With r²SCAN+D4, we obtain for yttrium iron garnet (Y3Fe5O12) a unit-cell volume (160 atoms) of 1872 Å³ and a volume per atom of 11.70 Å³.

Calculations on LaPtGe3 (I4mm) with DFT-PBEsol yield a unit-cell volume (Z = 2) of 198.6 Å³.

With r²SCAN+rVV10, we obtain for chalcopyrite ZnSnAs2 (I-42d) a unit-cell volume of 399.4 Å³ and a number of formula units Z of 4.

Calculations on Bf-TiB with r²SCAN-L yield a unit-cell volume of 84.60 Å³ and a number of atoms in the cell of 8.

Calculations on BaMgGe (P4/nmm) with DFT (LDA) yield a unit-cell volume (Z = 2) of 161.1 Å³.

Calculations on tetragonal Cs2Pb2BrCl5 (I4/mmm, No. 139) with DFT-PBEsol yield a unit-cell volume of 724.6 Å³ and a number of atoms in the cell of 20.

Calculations on orthorhombic TiPtZn intermetallic (Cmcm, No. 63) with hybrid DFT (HSE06) yield a unit-cell volume (Z = 4) of 184.3 Å³ and a volume per atom of 15.36 Å³.

With DFT (r2SCAN), we obtain for monoclinic Sc2SSe2 (C2/m, No. 12) a unit-cell volume (20 atoms) of 464.2 Å³ and a volume per atom of 23.21 Å³.

With hybrid DFT (HSE06), we obtain for HfPd6Zn (P4/mmm) a unit-cell volume (Z = 1) of 122.5 Å³.

Calculations on monoclinic sodium yttrium iron oxide NaYFe2O4 (C2/m, No. 12) with r²SCAN+U yield a unit-cell volume (16 atoms) of 210.1 Å³.

Calculations on orthorhombic hafnium titanium zirconium oxide HfTiZr2O8 (C222, No. 21) with vdW-DF-cx yield a unit-cell volume of 325.1 Å³ and a number of atoms in the cell of 24.

Calculations on B2 CoAl with revTPSS yield a unit-cell volume (2 atoms) of 22.46 Å³ and a volume per atom of 11.23 Å³.